Calculated properties

- CdGeNAs (space group P3m1), neutral Ge vacancy, 36-atom cell: DFT-PBE mean outward shift of the defect site's first shell of neighbours 0.395 Å, largest shift of a host atom 0.395 Å